Calculated properties

With PBEsol, we obtain for γ-Ca₂SiO₄ a unit-cell volume of 382.0 Å³ and a number of formula units Z of 4. With MACE-MPA-0 (machine-learned potential), we obtain for orthorhombic MgAgO₂ (magnesium silver oxide) (space group Cmmm, No. 65) a cell volume V (16 atoms) of 182.0 Å³.